Simulation summary

MgTl$_{2}$Te$_{2}$ (Ibam) by r2SCAN → volume of the conventional unit cell 710.6 Å³, number of atoms in the cell 20
InSiP$_{3}$ (Pnma) by r2SCAN → volume of the conventional unit cell 410.2 Å³, number of formula units Z 4
Zn$_{2}$TiHf (Fm$\bar{3}$m) by r2SCAN → volume of the conventional unit cell 263.4 Å³, number of formula units Z 4
Ir$_{3}$Te$_{8}$ (R$\bar{3}$) by r2SCAN → volume of the conventional unit cell (hexagonal axes, 33 atoms) 823.7 Å³
anti-Th3P4-type Bi$_{3}$Gd$_{4}$ by r2SCAN+rVV10 → volume of the conventional unit cell 838.9 Å³, number of atoms in the cell 28, volume per atom 29.96 Å³
MoTiCN (P3m1) by PBEsol → volume of the conventional unit cell 40.29 Å³, number of formula units Z 1
ordered ScGe$_{0.5}$Sn$_{0.5}$O$_{3}$ (R3) by PBEsol → volume of the conventional unit cell (hexagonal axes, 30 atoms) 369.4 Å³
Li$_{4}$S$_{3}$OH$_{4}$ (Pm) by PBEsol → volume of the conventional unit cell 156.3 Å³, number of atoms in the cell 12, volume per atom 13.02 Å³
Co$_{13}$Nd$_{3}$B$_{2}$ (P6/mmm) by PBE → volume of the conventional unit cell (Z = 1) 239.0 Å³
ZnCdSSe (R3m) by PET-MAD-S 1.6 (machine-learned potential) → volume of the conventional unit cell (hexagonal axes) 287.4 Å³, number of formula units Z 3
Ru$_{3}$MoSi$_{2}$ (P4/mmm) by SG4 → volume of the conventional unit cell 77.69 Å³, number of atoms in the cell 6
Mo$_{4}$V (R$\bar{3}$m) by r2SCAN → volume of the conventional unit cell (hexagonal axes, Z = 3) 227.0 Å³
Sn$_{3}$TiO$_{8}$ (C222) by PBE → volume of the conventional unit cell (24 atoms) 326.6 Å³
Al$_{3}$Ni$_{3}$Si$_{4}$ (Im$\bar{3}$m) by PBE → volume of the conventional unit cell (40 atoms) 547.6 Å³
AlF3 (Fd-3m) by r2SCAN → volume of the conventional unit cell (64 atoms) 894.1 Å³
HfTl$_{2}$MgTe$_{4}$ (I$\bar{4}$2m) by TM → volume of the conventional unit cell (16 atoms) 511.0 Å³